{"formula": "In3GaV4O16", "sg": "C2", "xc": "r2SCAN meta-GGA", "cell volume (48 atoms) [Å³]": 513.6}
{"formula": "monoclinic ordered Mg₀.₂₅Hg₀.₇₅S₀.₂₅Se₀.₅Te₀.₂₅", "sg": "Cm", "xc": "r2SCAN meta-GGA", "unit cell volume (16 atoms) [Å³]": 466.8}
{"formula": "spinel CdCr₂S₄", "sg": "Fd-3m", "xc": "MS2", "volume of the conventional unit cell (Z = 8) [Å³]": 1084, "volume per atom [Å³]": 19.36}
{"formula": "CsCl-type NiMn", "xc": "GGA-PBE", "unit cell volume [Å³]": 24.89, "number of atoms in the cell": 2}
{"formula": "ScIn2Al2N5", "sg": "R3m", "xc": "MS2", "unit-cell volume (hexagonal axes) [Å³]": 397.9, "number of atoms in the cell": 30, "volume per atom [Å³]": 13.26}
{"formula": "Be2SnGeP4", "sg": "I-4", "xc": "r2SCAN meta-GGA", "unit cell volume [Å³]": 299.2, "number of atoms in the cell": 16}
{"formula": "LaNiIn4", "sg": "Cmcm", "xc": "r2SCAN meta-GGA", "volume of the unit cell (Z = 4) [Å³]": 551.5}
{"formula": "orthorhombic GaAlIn₄P₃Sb₃", "sg": "Pmm2", "xc": "PET-MAD-S 1.6 (machine-learned potential)", "unit cell volume (12 atoms) [Å³]": 335.6}
{"formula": "monoclinic AgSnO(AsO₄)", "sg": "C2/c", "xc": "r2SCAN meta-GGA", "volume of the unit cell (32 atoms) [Å³]": 420.2, "volume per atom [Å³]": 13.13}
{"formula": "ScTaAu8", "sg": "P4/m", "xc": "SG4", "volume of the unit cell [Å³]": 169.7, "number of atoms in the cell": 10}
{"formula": "monoclinic Ag₂Al₂Se₃S", "sg": "C2", "xc": "MACE-MPA-0 (machine-learned potential)", "unit cell volume [Å³]": 391.8, "number of formula units Z": 2, "volume per atom [Å³]": 24.49}
{"formula": "monoclinic Li₂ZnSiS₂Te₂", "sg": "C2", "xc": "GGA-PBEsol", "unit cell volume (Z = 2) [Å³]": 364.6}
{"formula": "rhombohedral PtCu₆", "sg": "R-3m", "xc": "EAM (force field)", "cell volume (hexagonal axes) [Å³]": 254.7, "number of atoms in the cell": 21, "volume per atom [Å³]": 12.13}
{"formula": "tetragonal Sc₂RuFe", "sg": "P4/mmm", "xc": "GGA-PBEsol", "unit-cell volume (Z = 1) [Å³]": 62.12}
{"formula": "monoclinic WTiV₂O₈", "sg": "Pm", "xc": "WC", "unit cell volume (Z = 1) [Å³]": 124.1}
{"formula": "trigonal BaCa₂CuSi₂O₈", "sg": "P-3m1", "xc": "revTPSS", "unit-cell volume [Å³]": 175.3, "number of atoms in the cell": 14, "volume per atom [Å³]": 12.52}